{"formula": "Sn₃Se₂S₄", "sg": "Cm", "xc": "r2SCAN+D3(BJ)", "unit cell volume [Å³]": 867.5, "number of formula units Z": 4, "volume per atom [Å³]": 24.10}
{"formula": "Mg4Ta2O9", "sg": "P21/c", "xc": "hybrid DFT (HSE06)", "unit cell volume [Å³]": 631.2, "number of atoms in the cell": 60}
{"formula": "Nb2PtCo3", "sg": "R-3m", "xc": "DFT (r2SCAN)", "unit-cell volume (hexagonal axes, 18 atoms) [Å³]": 242.0}
{"formula": "GaNi₅As", "sg": "P4/mmm", "xc": "DFT (PBEsol)", "volume of the unit cell (Z = 1) [Å³]": 82.54}